Simulation summary

Bi3Zn4Ba2P (C222), +3% (001) biaxial strain | DFT-r2SCAN | average in-plane normal stress (+ tensile, − compressive) 2.193 GPa